Simulation summary

| crystal | symmetry | theory | quadrupole coupling size (Ga) [MHz] | highest NQR line (Ga) [MHz] | field gradient Vzz (Sb) [×10²¹ V/m²] | field gradient's asymmetry (Sb) | quadrupole coupling size (Sb) [MHz] | highest NQR line (Sb) [MHz] |
|---|---|---|---|---|---|---|---|---|
| BaPd2GaSb | P4/nmm, tetragonal | r²SCAN | 31.2 | 15.6 | 9.42 | 0.00 | 124 | 37.1 |